orthorhombic TlGaOSe [Pca2₁] / r2SCAN+rVV10 / n(Ga 4p) per atom summed over filled states 0.9 / DOS-weighted average of E − E_VBM over occupied Ga 4p states -4.88 eV / n(O 2p) per atom summed over filled states 4.9 / DOS-weighted average of E − E_VBM over occupied O 2p states -5.12 eV / n(Se 4p) per atom summed over filled states 4.5 / DOS-weighted average of E − E_VBM over occupied Se 4p states -2.15 eV
rhombohedral CaNiCu₂Ga₄ [R3̄m] / DFT (r2SCAN) / n(Ga 4p) per atom summed over filled states 2.5 / DOS-weighted average of E − EF over occupied Ga 4p states -3.59 eV
tetragonal EuIrAl₄Si₂ [P4/mmm] / DFT (r2SCAN) / n(Eu 5d) per atom summed over filled states 1.9 / DOS-weighted average of E − EF over occupied Eu 5d states -3.76 eV / n(Eu 4f) per atom summed over filled states 6.8 / DOS-weighted average of E − EF over occupied Eu 4f states -0.56 eV / n(Ir 5d) per atom summed over filled states 8.3 / DOS-weighted average of E − EF over occupied Ir 5d states -3.56 eV
CeRu2P2 [I4/mmm] / DFT (r2SCAN) / n(Ce 5d) per atom summed over filled states 2.3 / DOS-weighted average of E − EF over occupied Ce 5d states -3.34 eV / n(Ce 4f) per atom summed over filled states 1.1 / DOS-weighted average of E − EF over occupied Ce 4f states -0.67 eV / n(Ru 4d) per atom summed over filled states 7.4 / DOS-weighted average of E − EF over occupied Ru 4d states -3.27 eV
orthorhombic MoCrCoIr [Pmmm] / DFT (r2SCAN) / n(Mo 4d) per atom summed over filled states 5.3 / DOS-weighted average of E − EF over occupied Mo 4d states -2.92 eV / n(Cr 3d) per atom summed over filled states 5.0 / DOS-weighted average of E − EF over occupied Cr 3d states -2.07 eV / n(Co 3d) per atom summed over filled states 7.7 / DOS-weighted average of E − EF over occupied Co 3d states -2.21 eV
orthorhombic ZrTi₅Ir₆ [Immm] / DFT (r2SCAN) / n(Zr 4d) per atom summed over filled states 3.2 / DOS-weighted average of E − EF over occupied Zr 4d states -2.73 eV / n(Ti 3d) per atom summed over filled states 2.8 / DOS-weighted average of E − EF over occupied Ti 3d states -2.70 eV / n(Ir 5d) per atom summed over filled states 8.0 / DOS-weighted average of E − EF over occupied Ir 5d states -3.43 eV
orthorhombic ZrAgZnIn [Pmmm] / DFT (r2SCAN) / n(In 5s) per atom summed over filled states 1.3 / DOS-weighted average of E − EF over occupied In 5s states -5.68 eV / n(In 5p) per atom summed over filled states 2.6 / DOS-weighted average of E − EF over occupied In 5p states -2.73 eV
tetragonal CaSc₂Ag₃ [P4/mmm] / DFT (r2SCAN) / n(Sc 3d) per atom summed over filled states 1.9 / DOS-weighted average of E − EF over occupied Sc 3d states -1.72 eV / n(Ag 4d) per atom summed over filled states 9.8 / DOS-weighted average of E − EF over occupied Ag 4d states -5.26 eV
rhombohedral K₃Mn₂Br₈ [R3̄m] / r2SCAN+U+rVV10 / n(K 3p) per atom summed over filled states 6.0 / DOS-weighted average of E − EF over occupied K 3p states -12.70 eV / n(Mn 3d) per atom summed over filled states 5.2 / DOS-weighted average of E − EF over occupied Mn 3d states -3.22 eV / n(Br 4p) per atom summed over filled states 5.6 / DOS-weighted average of E − EF over occupied Br 4p states -1.74 eV
hexagonal HfOs₂ [P6₃/mmc] / DFT (r2SCAN) / n(Hf 5d) per atom summed over filled states 3.0 / DOS-weighted average of E − EF over occupied Hf 5d states -2.90 eV / n(Os 5d) per atom summed over filled states 6.9 / DOS-weighted average of E − EF over occupied Os 5d states -3.57 eV
C14H12BrN5O2 [P-1] / r2SCAN+rVV10 / n(C 2p) per atom summed over filled states 2.5 / DOS-weighted average of E − E_VBM over occupied C 2p states -5.68 eV / n(H 1s) per atom summed over filled states 0.6 / DOS-weighted average of E − E_VBM over occupied H 1s states -6.54 eV / n(O 2p) per atom summed over filled states 4.7 / DOS-weighted average of E − E_VBM over occupied O 2p states -3.38 eV
orthorhombic La₂Zn₂O₅ [Pnma] / DFT (r2SCAN) / n(La 5d) per atom summed over filled states 1.2 / DOS-weighted average of E − E_VBM over occupied La 5d states -3.77 eV / n(La 4f) per atom summed over filled states 0.2 / DOS-weighted average of E − E_VBM over occupied La 4f states -2.75 eV / n(Zn 3d) per atom summed over filled states 9.9 / DOS-weighted average of E − E_VBM over occupied Zn 3d states -5.72 eV
orthorhombic AgInTeS₄ [Imma] / DFT (r2SCAN) / n(Ag 4d) per atom summed over filled states 9.8 / DOS-weighted average of E − E_VBM over occupied Ag 4d states -3.01 eV / n(In 5s) per atom summed over filled states 0.9 / DOS-weighted average of E − E_VBM over occupied In 5s states -6.39 eV / n(In 5p) per atom summed over filled states 1.6 / n(Te 5s) per atom summed over filled states 2.0
cubic Zn₄B₆O₁₂Se [I4̄3m] / DFT (r2SCAN) / n(Se 4p) per atom summed over filled states 5.2 / DOS-weighted average of E − E_VBM over occupied Se 4p states -1.39 eV
cubic Sc₃Ni₈Ga₄ [Fm3̄m] / DFT (r2SCAN) / n(Sc 3d) per atom summed over filled states 1.9 / DOS-weighted average of E − EF over occupied Sc 3d states -2.30 eV / n(Ni 3d) per atom summed over filled states 8.9 / DOS-weighted average of E − EF over occupied Ni 3d states -2.00 eV / n(Ga 4s) per atom summed over filled states 1.3 / DOS-weighted average of E − EF over occupied Ga 4s states -7.36 eV
orthorhombic Na₂CuSe₂ [Cmc2₁] / DFT (r2SCAN) / n(Cu 3d) per atom summed over filled states 9.6 / DOS-weighted average of E − EF over occupied Cu 3d states -2.30 eV / n(Se 4p) per atom summed over filled states 5.0 / DOS-weighted average of E − EF over occupied Se 4p states -2.11 eV